r2SCAN+rVV10 run on tantalum (110) on orthorhombic perovskite-type calcium titanate (100) (remark: this method failed a lab check: a work of adhesion's change between two substrates) finished: separation work = 2.22 J/m^2, min(W_sep, 2γ_metal) = 2.22 J/m^2, contact angle θ = 103 °
DFT-HSE06 run on wurtzite GaN [P63mc], Fe on Ga's site next to interstitial F (remark: Fe_Ga–F_i can rearrange into a lower defect; F_i can rearrange into a lower defect) finished: binding energy (isolated defects minus complex) for Fermi energy at mid-gap = 0.21 eV, binding energy (isolated defects minus complex) for Fermi energy at the conduction band edge = -0.24 eV, binding energy (isolated defects minus complex) for neutral defects = 0.47 eV